Calculated properties

With r²SCAN+U, we obtain for monoclinic Fe3O8Te in No. 3 an electron effective mass along a direction 16° from [001] of 0.60 m₀, an electron effective mass along the b axis of 1.4 m₀ and an electron effective mass m* along a direction tilted 16° from the reciprocal axis a* of 1.7 m₀.
Calculations on triclinic Ca4MnN4 in No. 2 with DFT (r2SCAN) yield an electron effective mass at 2° from the b axis of 1.4 m₀, an electron effective mass at 6° from the normal to the ab plane of 7.8 m₀ and an electron effective mass perpendicular to the bc plane of 12 m₀.
With DFT (r2SCAN), we obtain for La9InGe3S21 in R3 an electron effective mass in the ab plane of 1.7 m₀ and an electron mass parallel to the c-axis of 0.70 m₀.
Calculations on monoclinic AcK2LaS4 in No. 10 with r²SCAN+rVV10 yield a m_e* (5° from [10−1]) of 0.63 m₀, an electron effective mass along the b axis of 0.73 m₀ and a m_e* (4° from [101]) of 0.77 m₀.
With r²SCAN+U, we obtain for triclinic AlO3V in No. 2 an electron effective mass at 39° from the normal to the ab plane of 3.5 m₀ and an electron effective mass along a direction 40° from [001] of 23 m₀.
Calculations on I-AuBr in No. 141 with r²SCAN+rVV10 yield an electron effective mass in the ab plane of 0.22 m₀ and an electron mass parallel to the c-axis of 0.18 m₀.
With r²SCAN+rVV10, we obtain for TlOsO3 in R-3 an electron effective mass in the ab plane of 6.6 m₀ and an electron mass parallel to the c-axis of 4.5 m₀.
With r²SCAN+rVV10, we obtain for Cs3NdPm2S6 in C2/m an electron effective mass along the a axis of 0.46 m₀, an electron effective mass along the b axis of 0.46 m₀ and a m_e* (⊥ ab) of 0.60 m₀.